Simulation summary

- CaMnHf2Se6 [C2]: DFT-r2SCAN unit cell volume (Z = 2) 524.8 Å³
- TlHgCl3 [Pnma]: optB86b-vdW unit cell volume 548.2 Å³, number of atoms in the cell 20
- Ti3N [Cmmm]: DFT-r2SCAN unit cell volume 109.6 Å³, number of atoms in the cell 8
- Cu3As [Pm-3m]: DFT-PBEsol unit cell volume 91.64 Å³, number of formula units Z 1
- NaCu3TiS4 [P-43m]: DFT-r2SCAN unit cell volume (Z = 1) 177.1 Å³, volume per atom 19.68 Å³
- Lu3Al2F15 [P2/c]: DFT-r2SCAN unit cell volume (Z = 2) 637.6 Å³, volume per atom 15.94 Å³
- MgCu2SnSe3Te [Cm]: sX-LDA unit cell volume 397.4 Å³, number of formula units Z 2
- LuTeCl [P4/nmm]: DFT-PBEsol unit cell volume (6 atoms) 140.3 Å³
- Ta2Pt2SiGe [Pm]: r²SCAN+rVV10 unit cell volume 93.90 Å³, number of formula units Z 1
- Al4Te2SeS [Pm]: DFT-PBE unit cell volume (8 atoms) 233.5 Å³, volume per atom 29.19 Å³
- WMo3Te8 [P-6m2]: r²SCAN+rVV10 unit cell volume 308.2 Å³, number of formula units Z 1
- Mg3Zn3SSe5 [P3m1]: PET-OMAD-S (machine-learned potential) unit cell volume 283.3 Å³, number of formula units Z 1
- Rb2Ga2As2O [C2/m]: DFT-r2SCAN unit cell volume (Z = 2) 343.4 Å³, volume per atom 24.53 Å³
- Sc6AsPS4 [C2/m]: DFT-HSE06 unit cell volume (Z = 2) 435.6 Å³
- BaTa2O6 [Fm-3m]: DFT-HSE06 unit cell volume (36 atoms) 504.4 Å³
- SrCaTi2O6 [Fm-3m]: DFT-PBEsol unit cell volume (40 atoms) 463.1 Å³
- Ga2PAs [P3m1]: PET-OMAD-S (machine-learned potential) unit cell volume 85.44 Å³, number of formula units Z 1, volume per atom 21.36 Å³
- Mg2NbPt3Sb3 [Cc]: DFT-r2SCAN unit cell volume (Z = 4) 744.5 Å³
- NbMnIr2 [P4/mmm]: DFT-r2SCAN unit cell volume (Z = 1) 59.20 Å³
- Rb2LiBiCl6 [P4/mmm]: PET-MAD-S 1.6 (machine-learned potential) unit cell volume 305.0 Å³, number of atoms in the cell 10
- Cs3RbAs4H4 [P1]: r²SCAN+D4 unit cell volume (12 atoms) 337.0 Å³
- In2AlMoO6 [R3]: r²SCAN+U unit cell volume (hexagonal axes) 340.2 Å³, number of atoms in the cell 30, volume per atom 11.34 Å³
- LiNiI4 [P2/m]: r²SCAN+rVV10 unit cell volume (6 atoms) 178.2 Å³
- scheelite LuNbO4 [I41/a]: BEEF-vdW unit cell volume 297.9 Å³, number of atoms in the cell 24
- L12 TiIr3 [Pm-3m]: MS2 unit cell volume (Z = 1) 56.23 Å³, volume per atom 14.06 Å³
- Ag2TiOF4 [Pnma]: r²SCAN+rVV10 unit cell volume 413.4 Å³, number of formula units Z 4
- AlGa2BN4 [Pm]: DFT-PBE unit cell volume 79.26 Å³, number of atoms in the cell 8
- SrFeZnGa2 [P4/mmm]: DFT-r2SCAN unit cell volume (Z = 1) 102.1 Å³, volume per atom 20.42 Å³
- Co2Ni2Zn [I4/mmm]: DFT-r2SCAN unit cell volume (Z = 2) 110.5 Å³
- Zn2BiSbN4 [Pmn21]: DFT-r2SCAN unit cell volume (Z = 2) 232.9 Å³, volume per atom 14.56 Å³
- Au2InGaTe4 [I-42m]: DFT-HSE06 unit cell volume 506.4 Å³, number of atoms in the cell 16
- Cd5HgSTe5 [P3m1]: Stillinger-Weber (force field) unit cell volume 387.3 Å³, number of formula units Z 1